{"formula": "SeO2", "sg": "Pmc21", "case": "P substituting for O (site 1 of 3), 1 in 16", "xc": "HSE06@PBE", "remark": "doubtful", "computed largest eigenvalue gap in the neighborhood of the Fermi level [eV]": 1.514}
{"formula": "monoclinic ordered YTa0.5Nb0.5O4", "sg": "C2", "case": "O_i^0, calculated in a cell of 24 atoms", "xc": "PBE", "computed largest eigenvalue gap in the neighborhood of the Fermi level [eV]": 3.302, "computed energy gap between occupied and unoccupied states [eV]": 3.302}
{"formula": "gamma-Ge3N4", "sg": "Fd-3m", "case": "Si substituting for Ge (4-fold site), 1 in 12", "xc": "PBE0@PBE", "computed largest eigenvalue gap in the neighborhood of the Fermi level [eV]": 3.951, "computed energy gap between occupied and unoccupied states [eV]": 3.951}
{"formula": "orthorhombic Sn2HfGeO8", "sg": "Immm", "case": "Al_Sn, substituted fraction x = 1/4", "xc": "PBE", "computed largest eigenvalue gap in the neighborhood of the Fermi level [eV]": 1.580, "computed energy gap between occupied and unoccupied states [eV]": 0.000}
{"formula": "Ni4TiSiO8", "sg": "F-43m", "case": "Bi substituting for Ni, 1 in 8", "xc": "r2SCAN", "computed largest eigenvalue gap in the neighborhood of the Fermi level [eV]": 1.847, "computed energy gap between occupied and unoccupied states [eV]": 0.000}
{"formula": "palmierite-type Sr3P2O8", "case": "F_O (2-fold site), x_F = 12.5%", "xc": "HSE06@PBE", "remark": "doubtful", "computed largest eigenvalue gap in the neighborhood of the Fermi level [eV]": 2.278}
{"formula": "Al6N5P", "sg": "Cm", "xc": "HSE06@PBE", "computed largest eigenvalue gap in the neighborhood of the Fermi level [eV]": 1.569, "computed energy gap between occupied and unoccupied states [eV]": 1.569}
{"formula": "monoclinic ordered Mg0.5Cd0.25Zn0.25O", "sg": "Cm", "case": "In_Mg (site 2 of 2), substituted fraction x = 1/8", "xc": "PBE", "computed largest eigenvalue gap in the neighborhood of the Fermi level [eV]": 0.748, "computed energy gap between occupied and unoccupied states [eV]": 0.000}